Computed values

Calculations on Ba₃PdAs₂ in Pnma with r²SCAN+rVV10 yield a mean Bader basin volume (Ba) of 29.5 Å³, a mean Bader basin volume (Pd) of 24.5 Å³ and a mean Bader basin volume (As) of 37.3 Å³.
Calculations on FePdSbO₆ in P-31c with r²SCAN+U yield a mean Bader basin volume (Fe) of 8.0 Å³, a mean Bader basin volume (Pd) of 10.7 Å³, a mean Bader basin volume (Sb) of 8.9 Å³ and a mean Bader basin volume (O) of 11.7 Å³.